Calculated properties

compound	space group	system	theory	remark	result
C2H8IN	#12	at p = 1.5 GPa	HSE06+D3(BJ)	without LO-TO splitting	highest zone-center phonon frequency 3188 cm-1
Ca2NbN3	Cmc21	-	r2SCAN	-	mean phonon frequency (Ca) 228 cm-1; mean phonon frequency (Nb) 259 cm-1; mean phonon frequency (N) 480 cm-1